| Crystal | Space group | System | Functional | Remark | Result |
|---|---|---|---|---|---|
| Cu2CdGeSe4 | No. 31 | - | DFT-r2SCAN | - | vibrational entropy S_vib at T = 50 K 48.0 J/(mol K); vibrational entropy S_vib at T = 100 K 122.4 J/(mol K); vibrational entropy S_vib at T = 200 K 235.2 J/(mol K); vibrational entropy S_vib at T = 298 K 309.6 J/(mol K); vibrational entropy S_vib at T = 600 K 445.6 J/(mol K); vibrational entropy S_vib at T = 1000 K 546.4 J/(mol K) |
| PdCrSnO6 | No. 102 | - | DFT-r2SCAN | - | vibrational entropy S_vib at T = 50 K 5.4 J/(mol K); vibrational entropy S_vib at T = 100 K 27.0 J/(mol K); vibrational entropy S_vib at T = 200 K 88.2 J/(mol K); vibrational entropy S_vib at T = 298 K 144.9 J/(mol K); vibrational entropy S_vib at T = 600 K 276.3 J/(mol K); vibrational entropy S_vib at T = 1000 K 384.3 J/(mol K) |
| Ni2AuSn2 | No. 156 | - | PBEsol+DMFT | - | Sommerfeld coefficient γ 5.815 mJ/(mol K²) |
| Y4Zr3O12 | No. 2 | - | DFT-r2SCAN | - | vibrational entropy S_vib at T = 50 K 15 J/(mol K); vibrational entropy S_vib at T = 100 K 76 J/(mol K); vibrational entropy S_vib at T = 200 K 226 J/(mol K); vibrational entropy S_vib at T = 298 K 359 J/(mol K); vibrational entropy S_vib at T = 600 K 648 J/(mol K); vibrational entropy S_vib at T = 1000 K 882 J/(mol K) |
| melt-quenched amorphous 69Ta2O5–26Al2O3–5Ga2O3 (mol%) | - | - | r2SCAN+rVV10 | a learned potential made the glass | vibrational entropy S_vib at 300 K 2.27 k_B per atom; ZPVE 76.0 meV per atom |
| Nb6VIn | No. 200 | - | DFT-r2SCAN | - | E_above_hull 21 meV per atom; cohesive energy 5.75 eV per atom; density of states at the Fermi energy 0.87 per eV per atom; bare linear specific-heat coefficient γb 16.40 mJ/(mol K²); theoretical density 8.35 g/cm³ |
| Dy2VO5 | No. 62 | - | a learned potential, harmonic, at constant volume, without any electrons' part, on a structure that the potential relaxed and DFT didn't | - | constant-volume heat capacity CV at 298 K (MLIP, harmonic approximation) 154.4 J/(mol K) |
| LaCoIn4 | No. 63 | - | PBEsol+DMFT | - | Sommerfeld coefficient γ 8.040 mJ/(mol K²) |
| LaCe2YP4 | No. 10 | - | DFT-r2SCAN | - | E_above_hull 13 meV per atom; cohesive energy 5.49 eV per atom; density of states at the Fermi energy 0.76 per eV per atom; bare linear specific-heat coefficient γb 14.24 mJ/(mol K²); theoretical density 5.11 g/cm³ |
| Mg16PtZn12 | No. 8 | - | DFT-r2SCAN | - | E_above_hull 41 meV per atom; cohesive energy 1.90 eV per atom; density of states at the Fermi energy 0.28 per eV per atom; bare linear specific-heat coefficient γb 19.4 mJ/(mol K²); theoretical density 4.41 g/cm³; formation energy with SOC -0.144 eV per atom |
| Pa3Te | No. 221 | at: R | PBEsol, harmonic | - | PBEsol first phonon gap edge ratio (upper/lower, 1 if gapless) 1.11; E_ZPE from PBEsol phonons 20.9 meV per atom; harmonic lattice entropy at 298 K from PBEsol phonons 167.2 J/(mol K); lowest phonon frequency at the R point (PBEsol, imaginary frequencies given as negative) 24 cm-1 |
| Sr2Pd3ZnGe4 | P-4m2 | - | DFT-r2SCAN | - | E_above_hull 33 meV per atom; cohesive energy 3.92 eV per atom; density of states at the Fermi energy 0.44 per eV per atom; bare linear specific-heat coefficient γb 10.4 mJ/(mol K²); theoretical density 7.12 g/cm³ |